Compound & Symmetry & Functional & Cell volume V [Å³] & Number of formula units Z \\
\hline
TiGe$_{3}$O$_{8}$ & P2$_{1}$/c & DFT-r2SCAN & 230.2 & 2 \\